| compound | method | remark | result |
|---|---|---|---|
| Al<sub>x</sub>Ga<sub>1−x</sub>Sb (x = 0.625)/InAs, (001) orientation, at the in-plane lattice constant of InAs | HSE06 + spin-orbit coupling | - | electron barrier from the first layer into the second -1.374 eV; hole barrier from the first layer into the second 0.392 eV; calculated first layer's gap 1.282 eV; calculated second layer's gap 0.300 eV |
| In<sub>x</sub>Ga<sub>1−x</sub>As (x = 0.25)/In<sub>x</sub>Al<sub>1−x</sub>P (x = 0.5), (001) orientation, at the in-plane lattice constant of In<sub>0.25</sub>Ga<sub>0.75</sub>As | HSE06 + spin-orbit coupling | - | electron barrier from the first layer into the second 0.457 eV; hole barrier from the first layer into the second 0.693 eV; calculated first layer's gap 0.883 eV; calculated second layer's gap 2.03 eV |
| YAl<sub>x</sub>In<sub>1−x</sub>O<sub>3</sub> (x = 0.5)/LaAl<sub>x</sub>In<sub>1−x</sub>O<sub>3</sub> (x = 0.75), (001) orientation, at the in-plane lattice constant of LaAl<sub>0.75</sub>In<sub>0.25</sub>O<sub>3</sub> | a dielectric-dependent hybrid + spin-orbit coupling | this method failed a lab check: barrier for electrons | electron barrier from the first layer into the second 0.009 eV |
| Si0.3125Ge0.6875/Si on Si0.9375Ge0.0625(110) | HSE06 + spin-orbit coupling | - | electron barrier from the first layer into the second -0.162 eV; hole barrier from the first layer into the second 0.716 eV; calculated first layer's gap 0.553 eV; calculated second layer's gap 1.107 eV |
| Si<sub>1−x</sub>Ge<sub>x</sub> (x = 0.5)/Si<sub>0.5</sub>Ge<sub>0.40625</sub>Sn<sub>0.09375</sub>, (001) orientation, at the in-plane lattice constant of Si<sub>0.5</sub>Ge<sub>0.5</sub> | HSE06 + spin-orbit coupling | - | electron barrier from the first layer into the second -0.00312 eV; hole barrier from the first layer into the second -0.226 eV; calculated first layer's gap 0.968 eV; calculated second layer's gap 0.739 eV |
| SrTiO3/Ba0.5Sr0.5TiO3 on NdScO3(001) | a dielectric-dependent hybrid + spin-orbit coupling | this method failed a lab check: barrier for electrons | electron barrier from the first layer into the second -0.0870 eV |
| In<sub>x</sub>Al<sub>1−x</sub>As (x = 0.625)/In<sub>0.75</sub>Ga<sub>0.25</sub>As<sub>0.8125</sub>P<sub>0.1875</sub>, (001) orientation, at the in-plane lattice constant of InP | HSE06 + spin-orbit coupling | - | electron barrier from the first layer into the second -0.384 eV; hole barrier from the first layer into the second -0.135 eV; calculated first layer's gap 1.149 eV; calculated second layer's gap 0.630 eV |
| Al<sub>x</sub>Ga<sub>1−x</sub>As (x = 0.375)/In<sub>x</sub>Al<sub>1−x</sub>P (x = 0.625), (001) orientation, at the in-plane lattice constant of GaAs | HSE06 + spin-orbit coupling | - | electron barrier from the first layer into the second -0.044 eV; hole barrier from the first layer into the second 0.417 eV; calculated first layer's gap 1.812 eV; calculated second layer's gap 2.185 eV |
| In<sub>x</sub>Ga<sub>1−x</sub>Sb (x = 0.1875)/AlAs<sub>1−x</sub>Sb<sub>x</sub> (x = 0.8125), (001) orientation, at the in-plane lattice constant of InAs | HSE06 + spin-orbit coupling | - | electron barrier from the first layer into the second 0.400 eV; hole barrier from the first layer into the second 0.633 eV; calculated first layer's gap 0.439 eV; calculated second layer's gap 1.472 eV |
| Al<sub>x</sub>Ga<sub>1−x</sub>N (x = 0.1875)/Al<sub>x</sub>Ga<sub>1−x</sub>N (x = 0.5625), (10−10) orientation, at the in-plane lattice constant of Al<sub>0.1875</sub>Ga<sub>0.8125</sub>N | HSE06 + spin-orbit coupling | - | electron barrier from the first layer into the second 0.390 eV; calculated first layer's gap 3.62 eV; calculated second layer's gap 4.25 eV |
| Mg<sub>x</sub>Zn<sub>1−x</sub>O (x = 0.1875)/ZnO, (10−10) orientation, at the in-plane lattice constant of Mg<sub>0.1875</sub>Zn<sub>0.8125</sub>O | HSE06 + spin-orbit coupling | - | electron barrier from the first layer into the second -0.231 eV; calculated first layer's gap 2.846 eV; calculated second layer's gap 2.472 eV |
| InAs/Al0.5625Ga0.4375As0.25Sb0.75 on InAs(001) | HSE06 + spin-orbit coupling | - | electron barrier from the first layer into the second 1.215 eV; hole barrier from the first layer into the second -0.300 eV; calculated first layer's gap 0.300 eV; calculated second layer's gap 1.214 eV |
| Al<sub>x</sub>Ga<sub>1−x</sub>P (x = 0.8125)/GaP, (110) orientation, at the in-plane lattice constant of GaP | HSE06 + spin-orbit coupling | - | electron barrier from the first layer into the second 0.495 eV; hole barrier from the first layer into the second -0.473 eV; calculated first layer's gap 2.20 eV; calculated second layer's gap 2.22 eV |
| KTa<sub>x</sub>Nb<sub>1−x</sub>O<sub>3</sub> (x = 0.5)/BiInO<sub>3</sub>, (001) orientation, at the in-plane lattice constant of KTaO<sub>3</sub> | a dielectric-dependent hybrid + spin-orbit coupling | this method failed a lab check: barrier for electrons | electron barrier from the first layer into the second 1.045 eV |
| Al<sub>x</sub>Ga<sub>1−x</sub>N (x = 0.9375)/Al<sub>x</sub>Ga<sub>1−x</sub>N (x = 0.8125), (0001) orientation, at the in-plane lattice constant of GaN | HSE06 + spin-orbit coupling | - | electron barrier from the first layer into the second -0.234 eV; calculated first layer's gap 4.930 eV; calculated second layer's gap 4.669 eV |
| In<sub>x</sub>Ga<sub>1−x</sub>P (x = 0.125)/Al<sub>x</sub>Ga<sub>1−x</sub>P (x = 0.6875), (001) orientation, at the in-plane lattice constant of GaP | HSE06 + spin-orbit coupling | - | electron barrier from the first layer into the second -0.369 eV; hole barrier from the first layer into the second 0.465 eV; calculated first layer's gap 2.106 eV; calculated second layer's gap 2.203 eV |